We ran r2SCAN meta-GGA on a neutral Ru vacancy in RuIrO4 (I41md) (24-atom cell, from the pure elements) (remark: doubtful) and found that its formation energy is 4.56 eV.
When orthorhombic AuCuPt (Cmcm) is calculated with r2SCAN meta-GGA, the interband ε2 (3 eV) is 10 and the interband ε2 (5 eV) is 5.6.
We ran r2SCAN meta-GGA on hexagonal Bi₂InZr₆ (P6̄2m) and found that its states at the Fermi level per eV per atom of its element (Zr 4d) is 0.45, its states at the Fermi level per eV per atom of its element (In 5s) is 0.008, its states at the Fermi level per eV per atom of its element (In 5p) is 0.064, its states at the Fermi level per eV per atom of its element (Bi 6s) is 0.002 and its states at the Fermi level per eV per atom of its element (Bi 6p) is 0.074.
We ran r2SCAN meta-GGA on hexagonal Cu₆GeMoS₈ (P6₃mc) and found that its electron effective mass is 6.90 m_e.
When the monoclinic Ti₄Ge₃Si(100) surface (P2₁/m) (top layer 2 Ti, then 2 Ge) is calculated with r2SCAN meta-GGA, the work function is 4.03 eV.
We ran mTASK on orthorhombic MgSrSe₄ (I222) and found that its electron effective mass is 0.55 m_e.
We ran Meep, on r²SCAN with the gap of HSE06 on monoclinic ZnHg₂Te₃ (Cc) and found that its wire-grid extinction ratio at 248 nm is 37.4 dB and its wire-grid transmittance at 248 nm is 43 %.
When Li3TbBi2 (P-3m1) is calculated with r²SCAN+SOC (remark: The undoped crystal's own electrons and holes change the coefficient by 10 μV/K or more up to 10²⁰ per cm³ at 300 K, up to 10²⁰ at 600 K and up to 10²⁰ at 900 K, and the second set's often at heavier doping and lower temperature too. Those values, of which some even have their sign reversed, hang on the overlap, and on giving electrons and holes the same relaxation time. r2SCAN can close a real gap. In the DFT code and without spin-orbit coupling, HSE06 gives these bands a gap of 0.02 eV), the undoped conductivity over relaxation time (300 K) is 30 ×10¹⁸ per Ω m s, the undoped conductivity over relaxation time (600 K) is 33 ×10¹⁸ per Ω m s and the undoped conductivity over relaxation time (900 K) is 38 ×10¹⁸ per Ω m s.
When hexagonal InMgHo (P6̄2m) is calculated with r2SCAN meta-GGA, the interband ε2 (0.5 eV) is 22, the interband ε2 (0.75 eV) is 31, the interband ε2 (1 eV) is 41, the interband ε2 (1.25 eV) is 38, the interband ε2 (1.5 eV) is 41 and the interband ε2 (2 eV) is 25.
When orthorhombic AgPSe (Pnma) is calculated with r2SCAN meta-GGA, the field gradient Vzz (Ag) is -8.41 ×10²¹ V/m², the field gradient's asymmetry (Ag) is 0.30, the field gradient Vzz (P) is -7.55 ×10²¹ V/m², the field gradient's asymmetry (P) is 0.07, the field gradient Vzz (Se) is 40.8 ×10²¹ V/m² and the field gradient's asymmetry (Se) is 0.35.
When LaAlO3/AgTaO3 on LSAT(001) is calculated with a dielectric-dependent hybrid+SOC (remark: this method failed a lab check: barrier for electrons), the electron barrier from the first layer into the second is -1.63 eV.
When tetragonal Bi₂Sr₃BaO (I4mm) (at 600 K) is calculated with r²SCAN+rVV10, the cubic forces at classical thermal displacements percent of harmonic is 24, the four phonon percent of heat carrying phonons scattering is 15 and the tunnelling percent of conductivity is 10.